DFT results

orthorhombic V$_2$Rh$_3$Pd [Cmmm] was studied in DFT (r2SCAN), where its convex hull distance ΔE$_{hull}$ equals 36 meV per atom, its E$_{coh}$ equals 5.33 eV/atom, its DOS at the Fermi level equals 0.68 per eV per atom, its γ$_{bare}$ equals 9.60 mJ/(mol K²) and its density ρ equals 10.45 g/cm^3.
monoclinic MgV$_2$Pd$_8$ [C2/m] was studied in DFT (r2SCAN), where its convex hull distance ΔE$_{hull}$ equals 40 meV per atom, its E$_{coh}$ equals 4.32 eV/atom, its DOS at the Fermi level equals 0.76 per eV per atom, its γ$_{bare}$ equals 19.8 mJ/(mol K²) and its density ρ equals 9.93 g/cm^3.
Within DFT (r2SCAN), cubic Pr$_5$Ru$_3$Al$_2$ [I2$_1$3] is found to have a convex hull distance ΔE$_{hull}$ of 3 meV per atom, a DOS at the Fermi level of 0.61 per eV per atom, a γ$_{bare}$ of 14.3 mJ/(mol K²) and a density ρ of 7.23 g/cm^3.
La4RhGe3 [Pmm2] was studied in DFT (r2SCAN), where its convex hull distance ΔE$_{hull}$ equals 101 meV per atom, its E$_{coh}$ equals 4.97 eV/atom, its DOS at the Fermi level equals 0.68 per eV per atom, its γ$_{bare}$ equals 12.80 mJ/(mol K²) and its density ρ equals 6.95 g/cm^3.
Within DFT (r2SCAN), trigonal LaRhSe [P3m1] is found to have a convex hull distance ΔE$_{hull}$ of 110 meV per atom, an E$_{coh}$ of 5.41 eV/atom, a DOS at the Fermi level of 0.10 per eV per atom, a γ$_{bare}$ of 0.72 mJ/(mol K²) and a density ρ of 8.24 g/cm^3.
Within r2SCAN+rVV10, monoclinic Cs$_2$Ce$_2$PuSe$_6$ [C2/m] is found to have a convex hull distance ΔE$_{hull}$ of 19 meV per atom, an E$_{coh}$ of 4.65 eV/atom, a DOS at the Fermi level of 1.23 per eV per atom, a γ$_{bare}$ of 31.8 mJ/(mol K²), a density ρ of 5.23 g/cm^3 and a formation energy with SOC of -1.913 eV/atom.
Within DFT (r2SCAN), monoclinic Fe$_2$Rh$_6$Ir [C2/m] is found to have a convex hull distance ΔE$_{hull}$ of 73 meV per atom, an E$_{coh}$ of 5.50 eV/atom, a DOS at the Fermi level of 1.05 per eV per atom, a γ$_{bare}$ of 22.23 mJ/(mol K²), a density ρ of 12.54 g/cm^3 and a formation energy with SOC of -0.052 eV/atom.
Within DFT (r2SCAN), tetragonal ZrCuIn$_2$ [P4/mmm] is found to have a convex hull distance ΔE$_{hull}$ of 40 meV per atom, an E$_{coh}$ of 3.87 eV/atom, a DOS at the Fermi level of 0.34 per eV per atom, a γ$_{bare}$ of 3.24 mJ/(mol K²) and a density ρ of 8.23 g/cm^3.
triclinic RhVSe$_4$ [P-1] was studied in r2SCAN+rVV10, where its convex hull distance ΔE$_{hull}$ equals 103 meV per atom, its E$_{coh}$ equals 4.20 eV/atom, its DOS at the Fermi level equals 0.51 per eV per atom, its γ$_{bare}$ equals 7.20 mJ/(mol K²) and its density ρ equals 6.44 g/cm^3.
orthorhombic Ti$_3$ZnN [Cmcm] was studied in DFT (r2SCAN), where its convex hull distance ΔE$_{hull}$ equals 0.0 meV per atom, its E$_{coh}$ equals 5.07 eV/atom, its DOS at the Fermi level equals 0.66 per eV per atom, its γ$_{bare}$ equals 7.80 mJ/(mol K²) and its density ρ equals 5.48 g/cm^3.
monoclinic La$_2$Y$_3$Ni$_2$ [C2/m] was studied in DFT (r2SCAN), where its convex hull distance ΔE$_{hull}$ equals 30 meV per atom, its E$_{coh}$ equals 4.41 eV/atom, its DOS at the Fermi level equals 0.93 per eV per atom, its γ$_{bare}$ equals 15.40 mJ/(mol K²) and its density ρ equals 5.76 g/cm^3.
Ti2NiGa3 [Pmm2] was studied in DFT (r2SCAN), where its convex hull distance ΔE$_{hull}$ equals 74 meV per atom, its E$_{coh}$ equals 4.21 eV/atom, its DOS at the Fermi level equals 0.42 per eV per atom, its γ$_{bare}$ equals 5.88 mJ/(mol K²) and its density ρ equals 6.90 g/cm^3.
Within DFT (r2SCAN), rhombohedral Ti$_2$AlC [R3m] is found to have a convex hull distance ΔE$_{hull}$ of 27 meV per atom, an E$_{coh}$ of 5.91 eV/atom, a DOS at the Fermi level of 0.32 per eV per atom, a γ$_{bare}$ of 2.96 mJ/(mol K²) and a density ρ of 4.03 g/cm^3. Experimentally, Ti2AlC (MAX phase, P63/mmc) has a Sommerfeld coefficient of 4.6 mJ/(mol K²) (low-temperature heat capacity). Experimentally, Ti2AlC (P63/mmc) has a density of 4.11 g/cm³.
Ca3Ag2Ga [P4/mmm] was studied in DFT (r2SCAN), where its convex hull distance ΔE$_{hull}$ equals 40 meV per atom, its E$_{coh}$ equals 2.81 eV/atom, its DOS at the Fermi level equals 0.62 per eV per atom, its γ$_{bare}$ equals 8.76 mJ/(mol K²) and its density ρ equals 4.53 g/cm^3.
Within DFT (r2SCAN), tetragonal NiZn$_8$ [I4/mmm] is found to have a convex hull distance ΔE$_{hull}$ of 71 meV per atom, an E$_{coh}$ of 1.88 eV/atom, a DOS at the Fermi level of 0.22 per eV per atom, a γ$_{bare}$ of 4.59 mJ/(mol K²) and a density ρ of 8.06 g/cm^3.
Within DFT (r2SCAN), tetragonal MnPd$_2$Au [P4/mmm] is found to have a convex hull distance ΔE$_{hull}$ of 0.0 meV per atom, an E$_{coh}$ of 4.12 eV/atom, a DOS at the Fermi level of 0.31 per eV per atom, a γ$_{bare}$ of 2.92 mJ/(mol K²), a density ρ of 12.47 g/cm^3 and a formation energy with SOC of -0.416 eV/atom.
Ti4FeSi [P4/mcc] was studied in DFT (r2SCAN), where its convex hull distance ΔE$_{hull}$ equals 98 meV per atom, its E$_{coh}$ equals 5.01 eV/atom, its DOS at the Fermi level equals 0.65 per eV per atom, its γ$_{bare}$ equals 9.24 mJ/(mol K²) and its density ρ equals 4.95 g/cm^3.
tetragonal Nb$_3$In [P4/mmm] was studied in DFT (r2SCAN), where its convex hull distance ΔE$_{hull}$ equals 0.0 meV per atom, its E$_{coh}$ equals 5.51 eV/atom, its DOS at the Fermi level equals 0.54 per eV per atom, its γ$_{bare}$ equals 5.12 mJ/(mol K²) and its density ρ equals 8.67 g/cm^3.
Within DFT (r2SCAN), orthorhombic Co$_3$Pt [Imm2] is found to have a convex hull distance ΔE$_{hull}$ of 81 meV per atom, an E$_{coh}$ of 5.00 eV/atom, a DOS at the Fermi level of 0.79 per eV per atom, a γ$_{bare}$ of 7.48 mJ/(mol K²), a density ρ of 12.8 g/cm^3 and a formation energy with SOC of -0.035 eV/atom.
W2NiRu [P4/mmm] was studied in DFT (r2SCAN), where its convex hull distance ΔE$_{hull}$ equals 70 meV per atom, its E$_{coh}$ equals 6.69 eV/atom, its DOS at the Fermi level equals 0.56 per eV per atom, its γ$_{bare}$ equals 5.28 mJ/(mol K²), its density ρ equals 15.77 g/cm^3 and its formation energy with SOC equals 0.042 eV/atom.
Within DFT (r2SCAN), triclinic Sc$_{13}$Al$_2$ [P-1] is found to have a convex hull distance ΔE$_{hull}$ of 117 meV per atom, an E$_{coh}$ of 4.01 eV/atom, a DOS at the Fermi level of 0.98 per eV per atom, a γ$_{bare}$ of 34.8 mJ/(mol K²) and a density ρ of 2.98 g/cm^3.
monoclinic AgSeBr$_4$ [C2/c] was studied in r2SCAN+rVV10, where its convex hull distance ΔE$_{hull}$ equals 54 meV per atom, its E$_{coh}$ equals 2.15 eV/atom, its DOS at the Fermi level equals 0.28 per eV per atom, its γ$_{bare}$ equals 4.02 mJ/(mol K²) and its density ρ equals 4.90 g/cm^3.
Within r2SCAN+rVV10, monoclinic LaPaTe$_4$ [P2$_1$/m] is found to have a convex hull distance ΔE$_{hull}$ of 32 meV per atom, an E$_{coh}$ of 4.84 eV/atom, a DOS at the Fermi level of 0.23 per eV per atom, a γ$_{bare}$ of 3.24 mJ/(mol K²), a density ρ of 7.54 g/cm^3 and a formation energy with SOC of -1.316 eV/atom.
Within DFT (r2SCAN), tetragonal Ti$_5$FeZn$_4$ [P4/mmm] is found to have a convex hull distance ΔE$_{hull}$ of 21 meV per atom, an E$_{coh}$ of 3.63 eV/atom, a DOS at the Fermi level of 0.38 per eV per atom, a γ$_{bare}$ of 9.0 mJ/(mol K²) and a density ρ of 6.15 g/cm^3.